When Fe3 Pt2 (space group Fdd2) is calculated with r2SCAN + spin-orbit coupling, the spin magnetization is 1.71 T.
When Cs3Ag2Cl2Br3 (space group I4/mmm) (-1% uniaxial strain along [110]) is calculated with rev-vdW-DF2, the average volume per atom is 37 Å³ per atom.
When Hg4 Mg1 Se8 Zn3 (space group P3m1) is calculated with PET-MAD-S 1.6 (machine-learned potential) (remark: without LO-TO splitting), the maximum zone-center phonon frequency (no LO-TO splitting) is 310 cm^-1.
We ran r2SCAN and r2SCAN+rVV10 on ZrSnSe4 (space group Imm2) (remark: signs depend on the cell's orientation) and found that its r51 (electronic contribution) is 1.07 pm/V, its r33 (electronic contribution) is -1.19 pm/V, its r23 (electronic contribution) is 2.72 pm/V, its r13 (electronic contribution) is 0.77 pm/V and its r42 (electronic contribution) is 4.25 pm/V.
We ran r2SCAN meta-GGA on indium-site lead (PbIn) in In1 Pt1 Sr1 (space group P31m) (substitution level 1/9) and found that its N(E) within ~0.4 eV of EF is 0.463 states/eV per atom.
We ran r2SCAN meta-GGA on F1 La1 O3 Se1 (space group P2_1/m) and found that its highest lattice vibrational frequency is 879 cm^-1, its zone-center wavenumber νLO of the highest longitudinal mode is 879 cm^-1, its mean phonon frequency is 297 cm^-1, its first-moment Debye temperature is 569 K, its largest phonon band gap is 135 cm^-1 and its zero-point vibrational energy (ZPVE) is 55.2 meV per atom.
When Ba2SiP4-oP56 is calculated with r2SCAN+rVV10, the mh* (∥ b) is 0.72 m_0, the hole effective mass along the a axis is 1.6 m_0 and the effective mass of holes in the c direction is 4.3 m_0.
We ran r2SCAN meta-GGA on Sr2ZnGeSi2 (space group P63/mmc) and found that its E_f is -0.5 eV atom⁻¹.
When Fe5 Ni1 V6 (space group Immm) is calculated with r2SCAN + spin-orbit coupling, the mL(Ni) with spins along the c direction is 0.026 μ_B.
When Cl8 Ga2 Na1 Rb1 (space group R-3) is calculated with r2SCAN+rVV10, the CBM effective mass is 0.59 m_0.
When Cu7 Sc2 (space group R-3m) is calculated with r2SCAN meta-GGA, the g(EF) is 0.68 per eV per atom.
We ran SevenNet-0 (machine-learned potential) on Ba2 Br1 I1 O4 Y2 (space group P4mm) (remark: without LO-TO splitting) and found that its maximum zone-center phonon frequency (no LO-TO splitting) is 469 cm^-1.